{"formula": "ZnNaPO₄", "sg": "#14", "case": "Zn self-interstitial (Znᵢ)", "xc": "r2SCAN with HSE06 band edges", "remark": "further charges may be stable", "Ec − ε(+2/+1) [eV]": 2.60, "ε(+1/0) − Ev [eV]": 3.38, "Ec − ε(+1/0) [eV]": 2.49}